Calculated properties

[full matrix elements in PBEsol, on HSE06's bands] chalcopyrite copper aluminum selenide, carriers: holes: μ_p (full-matrix-element calculation) = 110 cm²/Vs